[DFT-r2SCAN] Ba7InB6O18 (No. 148): phonon free energy at 50 K = 78 meV atom⁻¹, phonon free energy at 100 K = 76 meV atom⁻¹, phonon free energy at 200 K = 63 meV atom⁻¹, phonon free energy at 298 K = 42 meV atom⁻¹, phonon free energy at 600 K = -54 meV atom⁻¹, phonon free energy at 1000 K = -233 meV atom⁻¹
[r2SCAN+U] Co3MnO8 (P63mc): phonon free energy at 50 K = 84 meV atom⁻¹, phonon free energy at 100 K = 84 meV atom⁻¹, phonon free energy at 200 K = 79 meV atom⁻¹, phonon free energy at 298 K = 69 meV atom⁻¹, phonon free energy at 600 K = 7 meV atom⁻¹, phonon free energy at 1000 K = -130 meV atom⁻¹
[DFT-r2SCAN] Na3Y(CO3)3 (Ama2): phonon free energy at 50 K = 97 meV atom⁻¹, phonon free energy at 100 K = 95 meV atom⁻¹, phonon free energy at 200 K = 86 meV atom⁻¹, phonon free energy at 298 K = 70 meV atom⁻¹, phonon free energy at 600 K = -11 meV atom⁻¹, phonon free energy at 1000 K = -168 meV atom⁻¹
[r2SCAN+U] NiRuF6 (R-3): phonon free energy at 50 K = 57 meV atom⁻¹, phonon free energy at 100 K = 55 meV atom⁻¹, phonon free energy at 200 K = 44 meV atom⁻¹, phonon free energy at 298 K = 25 meV atom⁻¹, phonon free energy at 600 K = -71 meV atom⁻¹, phonon free energy at 1000 K = -255 meV atom⁻¹
[DFT-r2SCAN] Ag2SrGe2 (No. 139): phonon free energy at 50 K = 21 meV atom⁻¹, phonon free energy at 100 K = 14 meV atom⁻¹, phonon free energy at 200 K = -12 meV atom⁻¹, phonon free energy at 298 K = -51 meV atom⁻¹, phonon free energy at 600 K = -212 meV atom⁻¹, phonon free energy at 1000 K = -487 meV atom⁻¹
[r2SCAN+rVV10] GdNHBr (No. 186): phonon free energy at 50 K = 101 meV atom⁻¹, phonon free energy at 100 K = 97 meV atom⁻¹, phonon free energy at 200 K = 82 meV atom⁻¹, phonon free energy at 298 K = 60 meV atom⁻¹, phonon free energy at 600 K = -45 meV atom⁻¹, phonon free energy at 1000 K = -236 meV atom⁻¹
[r2SCAN+U] BiCr3(BO3)4 (R32): phonon free energy at 50 K = 101 meV atom⁻¹, phonon free energy at 100 K = 100 meV atom⁻¹, phonon free energy at 200 K = 94 meV atom⁻¹, phonon free energy at 298 K = 83 meV atom⁻¹, phonon free energy at 600 K = 18 meV atom⁻¹, phonon free energy at 1000 K = -118 meV atom⁻¹
[r2SCAN+U] WScCa2O6 (No. 14): phonon free energy at 50 K = 62 meV atom⁻¹, phonon free energy at 100 K = 61 meV atom⁻¹, phonon free energy at 200 K = 52 meV atom⁻¹, phonon free energy at 298 K = 36 meV atom⁻¹, phonon free energy at 600 K = -52 meV atom⁻¹, phonon free energy at 1000 K = -225 meV atom⁻¹
[DFT-r2SCAN] KNaMg2Si4O10F2 (C2/m): phonon free energy at 50 K = 87 meV atom⁻¹, phonon free energy at 100 K = 86 meV atom⁻¹, phonon free energy at 200 K = 79 meV atom⁻¹, phonon free energy at 298 K = 66 meV atom⁻¹, phonon free energy at 600 K = -7 meV atom⁻¹, phonon free energy at 1000 K = -155 meV atom⁻¹
[r2SCAN+rVV10] MgCa3Se4 (No. 123): phonon free energy at 50 K = 28 meV atom⁻¹, phonon free energy at 100 K = 24 meV atom⁻¹, phonon free energy at 200 K = 4 meV atom⁻¹, phonon free energy at 298 K = -28 meV atom⁻¹, phonon free energy at 600 K = -167 meV atom⁻¹, phonon free energy at 1000 K = -412 meV atom⁻¹
[r2SCAN+U] V4MgO9 (No. 85): phonon free energy at 50 K = 75 meV atom⁻¹, phonon free energy at 100 K = 74 meV atom⁻¹, phonon free energy at 200 K = 66 meV atom⁻¹, phonon free energy at 298 K = 52 meV atom⁻¹, phonon free energy at 600 K = -28 meV atom⁻¹, phonon free energy at 1000 K = -187 meV atom⁻¹
[DFT-r2SCAN] K2C2O4·H2O (No. 15): phonon free energy at 50 K = 131 meV atom⁻¹, phonon free energy at 100 K = 129 meV atom⁻¹, phonon free energy at 200 K = 118 meV atom⁻¹, phonon free energy at 298 K = 100 meV atom⁻¹, phonon free energy at 600 K = 16 meV atom⁻¹, phonon free energy at 1000 K = -141 meV atom⁻¹
[DFT-r2SCAN] InNi2Y2 (No. 65): phonon free energy at 50 K = 24 meV atom⁻¹, phonon free energy at 100 K = 19 meV atom⁻¹, phonon free energy at 200 K = -4 meV atom⁻¹, phonon free energy at 298 K = -39 meV atom⁻¹, phonon free energy at 600 K = -189 meV atom⁻¹, phonon free energy at 1000 K = -447 meV atom⁻¹
[DFT-r2SCAN] CaZr2TeO8 (Cmmm): phonon free energy at 50 K = 69 meV atom⁻¹, phonon free energy at 100 K = 68 meV atom⁻¹, phonon free energy at 200 K = 60 meV atom⁻¹, phonon free energy at 298 K = 45 meV atom⁻¹, phonon free energy at 600 K = -38 meV atom⁻¹, phonon free energy at 1000 K = -202 meV atom⁻¹
[r2SCAN+U] Mn3B7O13F (R3c): phonon free energy at 50 K = 114 meV atom⁻¹, phonon free energy at 100 K = 113 meV atom⁻¹, phonon free energy at 200 K = 109 meV atom⁻¹, phonon free energy at 298 K = 100 meV atom⁻¹, phonon free energy at 600 K = 44 meV atom⁻¹, phonon free energy at 1000 K = -77 meV atom⁻¹
[DFT-r2SCAN] RuMgNd2O6 (No. 14): phonon free energy at 50 K = 61 meV atom⁻¹, phonon free energy at 100 K = 60 meV atom⁻¹, phonon free energy at 200 K = 50 meV atom⁻¹, phonon free energy at 298 K = 33 meV atom⁻¹, phonon free energy at 600 K = -57 meV atom⁻¹, phonon free energy at 1000 K = -232 meV atom⁻¹
[r2SCAN+U] YBiNi2O6 (R3): phonon free energy at 50 K = 61 meV atom⁻¹, phonon free energy at 100 K = 59 meV atom⁻¹, phonon free energy at 200 K = 50 meV atom⁻¹, phonon free energy at 298 K = 34 meV atom⁻¹, phonon free energy at 600 K = -55 meV atom⁻¹, phonon free energy at 1000 K = -229 meV atom⁻¹
[DFT-r2SCAN] CaTa2O6 (P42/mnm): phonon free energy at 50 K = 67 meV atom⁻¹, phonon free energy at 100 K = 65 meV atom⁻¹, phonon free energy at 200 K = 55 meV atom⁻¹, phonon free energy at 298 K = 38 meV atom⁻¹, phonon free energy at 600 K = -49 meV atom⁻¹, phonon free energy at 1000 K = -221 meV atom⁻¹
[r2SCAN+U] Mg3MnO8B2 (No. 12): phonon free energy at 50 K = 96 meV atom⁻¹, phonon free energy at 100 K = 96 meV atom⁻¹, phonon free energy at 200 K = 92 meV atom⁻¹, phonon free energy at 298 K = 82 meV atom⁻¹, phonon free energy at 600 K = 21 meV atom⁻¹, phonon free energy at 1000 K = -111 meV atom⁻¹